When ReCuO4 (P3_121, #152) is calculated with r2SCAN, the volume of the unit cell is 303.7 Å³ and the number of atoms in the cell is 18.

When 1T-NbS2 is calculated with r2SCAN+D3(BJ), the unit cell volume (Z = 1) is 57.61 Å³.

When YCa2AgSe4 (P4/mmm, #123) is calculated with PBEsol, the unit-cell volume (Z = 1) is 191.0 Å³.

When AlIn2Sb3 (Imm2, #44) is calculated with r2SCAN, the volume of the unit cell (Z = 2) is 397.5 Å³.

When BaAu2Ga2 (P4/nmm) is calculated with PBEsol, the unit cell volume is 220.8 Å³ and the number of atoms in the cell is 10.

When Ru7NiV2Si6 (Fmm2, #42) is calculated with PBEsol, the unit-cell volume (64 atoms) is 790.9 Å³.

We ran r2SCAN on Ti2IrRh (Cmcm) and found that its unit cell volume is 244.0 Å³, its number of formula units Z is 4 and its volume per atom is 15.25 Å³.

When Rb4GeP4S12 (C2/c, #15) is calculated with HSE06, the unit cell volume is 2534 Å³, the number of formula units Z is 4 and the volume per atom is 30.17 Å³.